Pm-3m MgAu(100) on I41/a AgTcO4(001) was studied in r2SCAN+rVV10, where its shortest interatomic distance across the interface equals 1.93 Å and its potential step due to the interface dipole equals -2.15 eV.